crystal & symmetry & system & functional & Sommerfeld parameter γ [mJ/(mol K²)] \\
\hline
Ru2CoAl4 & P4/mmm & - & PBEsol+DMFT & 4.942 \\
HfVGe2 & Imm2 & - & PBEsol+DMFT & 11.060 \\
CoNi2Ga & P4/mmm & -1% biaxial strain in the (001) plane & PBEsol+DMFT & 66.12 \\
rhombohedral Pd₃S₂ & R32, no. 155 & - & PBEsol+DMFT & 4.855 \\
hexagonal GaRuY & P6̄m2, no. 187 & - & PBEsol+DMFT & 5.055 \\
orthorhombic RhNi₄La₂B₄ & Fmmm, no. 69 & - & PBEsol+DMFT & 16.66 \\
tetragonal CuGd₂O₄ & I4/mmm, no. 139 & - & PBEsol+DMFT & 3.325 \\
tetragonal Co₄LaCaP₄ & P4/mmm, no. 123 & (101) surface, 14.2 Å thick layer & PBEsol+DMFT & 35.45 \\
tetragonal AlRhIrTa & I4̄m2, no. 119 & - & PBEsol+DMFT & 2.524 \\
tetragonal Zn₂Ni₅FeC₂ & I4/mmm, no. 139 & - & PBEsol+DMFT & 20.12 \\
orthorhombic Co₂Mo & Immm, no. 71 & (001)-plane biaxial strain: +1% & PBEsol+DMFT & 22.086 \\
SnMoS4 & P2/m & - & PBEsol+DMFT & 7.002 \\